1. MgCoH3 (space group Pm-3m): r²SCAN average Bader charge of Mg 1.70 e, average Bader charge of Co 0.03 e, average Bader charge of H -0.58 e
2. La5SbS4 (space group I4/mmm): r²SCAN+rVV10 average Bader charge of La 1.57 e, average Bader charge of Sb -1.61 e, average Bader charge of S -1.57 e
3. Ga2VCl8 (space group C2/c, No. 15): r²SCAN+U+rVV10 average Bader charge of Ga 1.64 e, average Bader charge of V 1.45 e, average Bader charge of Cl -0.59 e
4. MnPd3Au2 (space group Cmmm, No. 65): r²SCAN average Bader charge of Mn 0.94 e, average Bader charge of Pd -0.19 e, average Bader charge of Au -0.19 e
5. Cs3CaCd2F9 (space group P-3m1, No. 164): r²SCAN average Bader charge of Cs 0.91 e, average Bader charge of Ca 1.67 e, average Bader charge of Cd 1.49 e, average Bader charge of F -0.82 e
6. Cs3K2ScF9 (space group P-3m1, No. 164): r²SCAN average Bader charge of Cs 0.93 e, average Bader charge of K 0.88 e, average Bader charge of Sc 2.23 e, average Bader charge of F -0.75 e
7. YZrAu6 (space group Pmm2, No. 25): r²SCAN average Bader charge of Y 1.86 e, average Bader charge of Zr 1.87 e, average Bader charge of Au -0.62 e
8. TiMn6Al5 (space group Immm): r²SCAN average Bader charge of Ti 1.06 e, average Bader charge of Mn -0.53 e, average Bader charge of Al 0.43 e
9. MnSeS (space group R3m, No. 160): r²SCAN+rVV10 average Bader charge of Mn 1.24 e, average Bader charge of Se -0.51 e, average Bader charge of S -0.73 e
10. CuAlSi (space group F-43m): r²SCAN average Bader charge of Cu -1.51 e, average Bader charge of Al 1.95 e, average Bader charge of Si -0.44 e
11. C19H13ClN2O2 (space group P-1, No. 2): r²SCAN+rVV10 average Bader charge of C 0.18 e, average Bader charge of H 0.08 e, average Bader charge of O -1.20 e, average Bader charge of N -0.86 e, average Bader charge of Cl -0.28 e
12. cobalt dioxide (space group C2/m, No. 12): r²SCAN+U+rVV10 average Bader charge of Co 1.69 e, average Bader charge of O -0.84 e